DFT results

Formula	Symmetry	Functional	Remark	Result	measured
Fe2Rh	P-3m1	r²SCAN	-	highest magnetic moment on any atom 3.11 μ_B; saturation magnetization 2.12 T; spin polarization ratio at the Fermi energy (absolute value) 51 %; energy by which FM order is favored over the best competing order 225 meV per magnetic atom	-
Cm6NiSb2	P-62m	r²SCAN	-	highest magnetic moment on any atom 7.29 μ_B; saturation magnetization 2.17 T; spin polarization ratio at the Fermi energy (absolute value) 13 %; energy by which FM order is favored over the best competing order 45 meV per magnetic atom	-
double perovskite NaGdMgWO6	-	r2SCAN+U	-	highest magnetic moment on any atom 6.86 μ_B; saturation magnetization 0.00 T; energy by which FM order is favored over the best competing order -1 meV per magnetic atom	-
Ag2(BF4)F2	Pm	r2SCANh	-	highest magnetic moment on any atom 0.47 μ_B; saturation magnetization 0.00 T; energy by which FM order is favored over the best competing order -1 meV per magnetic atom	-
Ti4SiB7	Pmmm	r²SCAN	the magnetic order is undecided	highest magnetic moment on any atom 0.17 μ_B; saturation magnetization 0.00 T; spin polarization ratio at the Fermi energy (absolute value) 0.00 %; energy by which FM order is favored over the best competing order -1 meV per magnetic atom	-
YMgFe2	P4/nmm	r²SCAN	-	highest magnetic moment on any atom 2.80 μ_B; saturation magnetization 0.00 T; spin polarization ratio at the Fermi energy (absolute value) 0.00 %; energy by which FM order is favored over the best competing order -15 meV per magnetic atom	-
CuV6O15	Fmm2	r²SCAN	the magnetic order is undecided	highest magnetic moment on any atom 0.30 μ_B; saturation magnetization 0.02 T; spin polarization ratio at the Fermi energy (absolute value) 95 %	-
BaCu4O4	P4/nbm	r²SCAN	the magnetic order is undecided	highest magnetic moment on any atom 0.37 μ_B; saturation magnetization 0.18 T; spin polarization ratio at the Fermi energy (absolute value) 95 %; energy by which FM order is favored over the best competing order 0.0 meV per magnetic atom	-
Cr2Ti2O7	P-1	HSEsol	-	highest magnetic moment on any atom 2.38 μ_B; saturation magnetization 0.00 T; energy by which FM order is favored over the best competing order -22 meV per magnetic atom	-
MgMnAl	Imma	r²SCAN	-	highest magnetic moment on any atom 3.51 μ_B; saturation magnetization 0.00 T; spin polarization ratio at the Fermi energy (absolute value) 0.00 %; energy by which FM order is favored over the best competing order -18 meV per magnetic atom	-
Fe2CoNi2Pt	P4/mmm	r²SCAN	-	highest magnetic moment on any atom 3.08 μ_B; saturation magnetization 1.57 T; spin polarization ratio at the Fermi energy (absolute value) 66 %; energy by which FM order is favored over the best competing order 6 meV per magnetic atom	-
Li2Y6N7	R-3m	r²SCAN	the magnetic order is undecided	highest magnetic moment on any atom 0.18 μ_B; saturation magnetization 0.04 T; spin polarization ratio at the Fermi energy (absolute value) 65 %; energy by which FM order is favored over the best competing order 1 meV per magnetic atom	-
Fe3Sn	Pm-3m	r²SCAN	-	highest magnetic moment on any atom 2.81 μ_B; saturation magnetization 1.65 T; spin polarization ratio at the Fermi energy (absolute value) 14 %	Fe3Sn (D0_19, P63/mmc): ordered moment 2.27 μB (for Fe, 77 K); Fe3Sn (P63/mmc): saturation magnetisation 1.48 T (300 K)
Ni15AlO16	P4/mmm	r2SCAN+U	-	highest magnetic moment on any atom 1.67 μ_B	-
Ni3In	P63/mmc	r²SCAN	-	highest magnetic moment on any atom 0.43 μ_B; saturation magnetization 0.00 T; spin polarization ratio at the Fermi energy (absolute value) 0.00 %; energy by which FM order is favored over the best competing order -5 meV per magnetic atom	-
EuRhAsF	P4/nmm	r²SCAN	-	highest magnetic moment on any atom 6.63 μ_B; saturation magnetization 0.00 T; spin polarization ratio at the Fermi energy (absolute value) 0.00 %; energy by which FM order is favored over the best competing order -13.3 meV per magnetic atom	-